Within r2SCAN and r2SCAN+rVV10, InAlSb₂ (space group I-42d) is found to have a largest linear electro-optic coefficient of 3.91 pm/V, a maximum n³r of 163 pm/V and a maximum electro-optic figure of merit n³r/ε (ε along the field) of 11.9 pm/V.
AuAsF₆ (space group C2/c) was studied in DFT (r2SCAN), where its formation energy relative to the convex hull equals 52 meV per atom, its energy of cohesion equals 3.27 eV/atom, its mass density equals 5.47 g/cc and its DFT+SOC formation energy equals -1.805 eV/atom.
Al diffusing interstitially in InP (q = +3) was studied in DFT (r2SCAN), where its 3D migration barrier equals 1.63 eV.
VWMoSi6 (space group Fmm2) was studied in DFT-PBEsol, where its min. optical phonon freq. at Γ (imag. as negative) equals 147.4 cm^-1, its electron-phonon coupling constant λ equals 0.189 and its 300 K electron mean free path equals 10.77 nm.